| Formula | Space group | Functional | Formation energy [eV/atom] |
|---|---|---|---|
| HgNa2Ge | Cmcm | r2SCAN meta-GGA | -0.20 |